Simulation summary

TbAgSb2 (P4/nmm); r2SCAN, with independent particles; extinction coefficient κ of the film at a wavelength of 193 nm 2.11; optical constant n of the film at a wavelength of 193 nm 1.24; thickness giving an optical density (OD) of 3 at a wavelength of 193 nm 52 nm
YGe2 (Cmcm); r2SCAN, with independent particles; extinction coefficient κ of the film at a wavelength of 193 nm 2.35; optical constant n of the film at a wavelength of 193 nm 1.30; thickness giving an optical density (OD) of 3 at a wavelength of 193 nm 47 nm